DFT results

hexagonal La (0001) on a tetragonal ZnGeAs2 (101) substrate by r2SCAN+rVV10 => shortest distance across 2.82 Å, interface dipole -1.20 eV
tetragonal TaAs (001) on an orthorhombic PtSi (011) substrate by r2SCAN+rVV10 => shortest distance across 2.58 Å
Pm-3m YMg(110) on Cmcm BaPdS2(110) by r2SCAN+rVV10 => shortest distance across 2.41 Å, interface dipole 0.86 eV
hexagonal La (0001) on a rhombohedral MgTiO3 (0001) substrate by r2SCAN+rVV10 => shortest distance across 2.36 Å, interface dipole 1.20 eV
orthorhombic W2C (101) on a chalcopyrite AgAlTe2 (101) substrate by r2SCAN+rVV10 => shortest distance across 2.08 Å, interface dipole -0.53 eV
β′-NbRu (111) on an orthorhombic Cs2S3 (110) substrate by r2SCAN+rVV10 => shortest distance across 2.37 Å, interface dipole 1.15 eV
α-BiTaO4 (010) on a cubic ZnAl2O4 (111) substrate by r2SCAN+rVV10 => shortest distance across 1.68 Å
hexagonal Hf2S (0001) on a wurtz-stannite Cu2ZnSiS4 (110) substrate by r2SCAN+rVV10 => shortest distance across 2.49 Å, interface dipole -0.28 eV
hexagonal C (0001) on a cubic CuI (110) substrate by r2SCAN+rVV10 => shortest distance across 3.67 Å, interface dipole -0.11 eV